DFT results

Within r²SCAN, As2 Cu1 Ni1 (P-3m1, trigonal) is found to have a CIELAB lightness L* of 86, a CIE a* of 2, a CIE b* of 6 and a colour coordinate C* (CIELAB) of 6.
Within r²SCAN, Pd3 Pt1 Se4 (P42/m, tetragonal) is found to have a CIELAB lightness L* of 72, a CIE a* of 3, a CIE b* of 8 and a colour coordinate C* (CIELAB) of 8.
Within r²SCAN, Co1 Fe4 Nb1 (F-43m, cubic) is found to have a CIELAB lightness L* of 82, a CIE a* of 0.00, a CIE b* of 8 and a colour coordinate C* (CIELAB) of 8.
In6 Mg2 Sr1 (Immm, orthorhombic) was studied in r²SCAN, where its CIELAB lightness L* equals 84, its CIE a* equals -2, its CIE b* equals -3 and its colour coordinate C* (CIELAB) equals 3.
Within r²SCAN, Hf1 Ni4 Sc1 (F-43m, cubic) is found to have a CIELAB lightness L* of 85, a CIE a* of 2, a CIE b* of 8 and a colour coordinate C* (CIELAB) of 9.
Al1 Mn1 Pd1 Ru1 (F-43m, cubic) was studied in r²SCAN, where its CIELAB lightness L* equals 76, its CIE a* equals -2, its CIE b* equals 0.00 and its colour coordinate C* (CIELAB) equals 2.
Y4Ni3Bi8 (P-4m2) was studied in r²SCAN+rVV10, where its CIELAB lightness L* equals 75, its CIE a* equals -1, its CIE b* equals 2 and its colour coordinate C* (CIELAB) equals 2.
Ag1 Ge2 Sc2 (P4/mbm, tetragonal) was studied in r²SCAN, where its CIELAB lightness L* equals 74, its CIE a* equals -2, its CIE b* equals 0.00 and its colour coordinate C* (CIELAB) equals 2.